Simulation summary

Mg2HfZrRh2Ga2 (space group P-4m2), P-4m2 order with 33% unlike pairs by DFT (PBEsol) → cell volume per atom 17.4 Å^3/atom
β-mercuric chromate, at 300 K by DFT (r2SCAN) → median heat-carrier MFP 3.9 nm, median group velocity of heat-carrying phonons 1.6 km/s, median phonon scattering time for heat-carrying modes 2.7 ps
copper magnesium tin selenide (space group I-4), Al-on-Sn substitution, in the growth that favours it most by r2SCAN with HSE06 band edges → defect formation energy at the valence band maximum (q = 0) 0.83 eV, defect formation energy at the valence band maximum (q = -1) 0.88 eV
K2NaEuCl6 (space group R-3m) by r2SCAN+rVV10 → energy above the ground-state hull 90 meV atom⁻¹, atomisation energy per atom 3.58 eV/atom, density 2.58 g/cc
NiIrZn2 (space group P4/mmm) by DFT (r2SCAN) → small-sphere absorption in water over the 400–700 nm range 18 μm²/μm³, small-sphere absorption in water over the 700–1350 nm range 5.4 μm²/μm³
(11-20) Zr5Pb3 surface (space group P6_3/mcm) by DFT (r2SCAN) → work function Φ 4.38 eV
BaY2Si2O7F2 (space group P-1), missing Si atom, site 2i at 0.27 0.93 0.22, in the growth that favours it most by r2SCAN with HSE06 band edges (remark: further charges may be stable) → defect formation enthalpy with the Fermi energy at midgap 3.52 eV
Mg16Al12P (space group R3m) by DFT (r2SCAN) → Al 3p electron count per atom (filled states) 3.0, mean energy of the filled aluminum 3p states measured from the Fermi level -3.34 eV, P 3p electron count per atom (filled states) 3.8, mean energy of the filled phosphorus 3p states measured from the Fermi level -3.70 eV
NbV2Al2 (space group C2/m) by DFT (r2SCAN) → mean Bader basin volume V_Bader of Nb 18.1 Å^3, mean Bader basin volume V_Bader of V 13.6 Å^3, mean Bader basin volume V_Bader of Al 15.4 Å^3
Tl2Mo2O7 (space group P-1) by DFT (r2SCAN) → Tl 6s electron count per atom (filled states) 1.9, barycentre of the filled part of the Tl 6s band referenced to the valence band edge Ev -2.37 eV, Tl 6p electron count per atom (filled states) 0.5, barycentre of the filled part of the Tl 6p band referenced to the valence band edge Ev -3.23 eV, Mo 4d electron count per atom (filled states) 3.4, barycentre of the filled part of the Mo 4d band referenced to the valence band edge Ev -4.27 eV
Sc3InS6 (space group R3), at 300 K by DFT (r2SCAN) → frequency ω at which the normalized cumulative κL reaches 50% 45 1/cm, frequency ω at which the normalized cumulative κL reaches 90% 153 1/cm
I-42d ZnSnAs2(100) on P-4m2 InGaP2(001) [zincblende (100)], fit 4 by r2SCAN+rVV10 (remark: not checked against measurements) → valence-band offset (ZnSnAs2 minus InGaP2) 0.45 eV, conduction-band offset (ZnSnAs2 minus InGaP2) -0.65 eV